Task: estimate the r²SCAN result for CaAgC2O6 (space group C2/c).
Answer: θCW -161 K